* gallium(III) phosphide: PET-OMat-S (machine-learned potential) volume of the conventional unit cell 167.0 Å³, number of atoms in the cell 8
* Cr3N in P6322: GAM volume of the conventional unit cell (8 atoms) 81.56 Å³